Computed values

- triclinic C₆H₈BaN₆O₈ [P1̄]: r2SCAN+rVV10 hole density of states mass 16 m_e, effective density of valence states at 300 K 1.6e+21 per cm³, distance to the next valence band 0.01 eV
- orthorhombic LuSeBr [Pmmn]: r2SCAN+rVV10 hole density of states mass 1.6 m_e, effective density of valence states at 300 K 4.9e+19 per cm³, distance to the next valence band 0.11 eV
- AgUBr5 [C2/c]: r2SCAN+rVV10 hole density of states mass 4.0 m_e, effective density of valence states at 300 K 2e+20 per cm³, distance to the next valence band of its spin 0.01 eV, distance to the valence top of the other spin 0.73 eV
- NH4MnPO4·H2O [Pmn21]: r2SCAN+U+rVV10 hole density of states mass 10 m_e, effective density of valence states at 300 K 8.4e+20 per cm³, distance to the next valence band of its spin 0.15 eV
- orthorhombic KH₂Br [Pmmn]: r2SCAN+rVV10 hole density of states mass 4.5 m_e, effective density of valence states at 300 K 2.4e+20 per cm³, distance to the next valence band 0.00 eV
- monoclinic CuPtCl₆ [C2/m]: r2SCAN+rVV10 hole density of states mass 4.0 m_e, effective density of valence states at 300 K 2e+20 per cm³, distance to the next valence band of its spin 0.50 eV